Calculated properties

formula; space group; case; functional; remark; (-/2-) level relative to the valence band maximum [eV]; (-/2-) level's depth below the conduction band minimum [eV]
monoclinic GeP; C2/m; Ge vacancy, site 4i at 0.25 0 0.71; r2SCAN+rVV10 with HSE06 band edges; further charges may be stable; 0.72; 0.39